DFT results

formula & symmetry & functional & result \\
\hline
Ti$_{8}$O & P$\bar{3}$m1 & r²SCAN & volume of the unit cell (Z = 1) 141.5 Å³ \\
NiBBi & P$\bar{1}$ & r²SCAN+rVV10 & volume of the unit cell (Z = 26) 1279 Å³ \\
Li$_{4}$SbTaO$_{6}$ & C2 & MACE-MPA-0 (machine-learned potential) & volume of the unit cell 262.5 Å³; number of atoms in the cell 24; volume per atom 10.94 Å³ \\
KBaAs & F-43m & PET-OMat-S+D3(BJ) (machine-learned potential) & volume of the unit cell (Z = 4) 466.7 Å³; volume per atom 38.89 Å³ \\